{"compound": "thorium neptunium fluoride ThNp2F11", "space_group": "Ibam, no. 72", "method": "r²SCAN+U", "transport spin polarisation [%]": 100}
{"compound": "potassium lithium uranium selenide K3LiU2Se6", "space_group": "C2/m, no. 12", "method": "r²SCAN+rVV10", "transport spin polarisation [%]": 100}